Simulation summary

According to r2SCAN+U, AgCuF5 in P-1 has a 4d orbital population per Ag atom (occupied states) of 9.0, a VBM-referenced center of mass of the occupied Ag 4d partial DOS of -3.36 eV, a 3d orbital population per Cu atom (occupied states) of 9.0, a VBM-referenced center of mass of the occupied Cu 3d partial DOS of -3.23 eV, a 2p orbital population per F atom (occupied states) of 5.6 and a VBM-referenced center of mass of the occupied F 2p partial DOS of -2.94 eV. At the rVV10 level, an ultrathin sheet of BaBi2O4 in R-3m, #166 (1L) shows an energy of cleavage of 0.4 J/m2. At the r2SCAN level, Mg8NiSn2 in Immm, #71 shows an average volume of magnesium atoms by Bader partitioning of 8.3 Å³, an average volume of nickel atoms by Bader partitioning of 57.3 Å³ and an average volume of tin atoms by Bader partitioning of 54.4 Å³. At the HSE06 + spin-orbit coupling level, Ga3AsS3 in Cm, #8 shows an undoped conductivity σ divided by scattering time τ at 900 K of 0.00011 ×10¹⁸ per Ω m s. At the r2SCAN+rVV10 with HSE06 band edges level, an Al substitutional on Zn in BaZnSnS4 in Fdd2, #43 (16b site (0.11, 0.12, 0.75), under growth conditions most favorable to the defect) (remark: further charges may be stable) shows an E_form (EF at midgap) of 0.19 eV. At the r2SCAN level, Mg5InGa6 in Immm, #71 shows an ε1 at 633 nm of -31 and an imaginary permittivity ε″ at 633 nm of 25. At the r2SCAN+rVV10 level, K2AcBiS4 in P2/m shows an energy above the hull (EAH) of 8 meV/atom, a cohesive energy of 4.13 eV/atom, a density of 4.64 g/cc and an E_form (SOC) of -1.518 eV/atom. At the r2SCAN+rVV10 level, WMoTeSeS2 in P3m1, #156 (T = 600 K) (remark: metallic, and in good metals electrons carry most of the heat; the lattice part leaves out scattering by electrons, so may be too high) shows an a-axis lattice thermal conductivity of a single 100 nm grain of 18 W/(m K), a grain-interior phonon thermal conductivity parallel to b at 100 nm grain size of 18 W/(m K) and a c-axis lattice thermal conductivity of a single 100 nm grain of 0.17 W/(m K). According to r2SCAN+rVV10, amorphous Si93N7 at 2.336 g/cm³ (remark: a learned potential made the glass) has a 300 K min. thermal conductivity (Cahill-Pohl) of 1.1 W/(m K), a Cahill–Pohl κ_min(T → ∞) of 1.3 W/(m K), a compressional wave velocity of 7.89 km s⁻¹ and a shear-wave velocity VS of 4.55 km s⁻¹. At the r2SCAN level, Mn5GeSi2 in Amm2 shows a cell volume per atom of 13 Å^3/atom. At the r2SCAN+rVV10 level, PoO(OH)2 in P212121, #19 shows a cell volume per atom of 11 Å^3/atom. According to r2SCAN+D3(BJ), HfCl3Br in Pmn21, #31 (remark: without LO-TO splitting) has a highest optical phonon frequency at Γ of 392 1/cm.